Computed values

- ordered W0.75Mo0.25S2 (P-6m2): DFT-r2SCAN hole Fröhlich mass 0.74 m_0, Fröhlich-model mass m* of conduction electrons 0.99 m_0
- Cu2AlBS4 (I-4): DFT-r2SCAN hole Fröhlich mass 1.3 m_0, Fröhlich-model mass m* of conduction electrons 0.48 m_0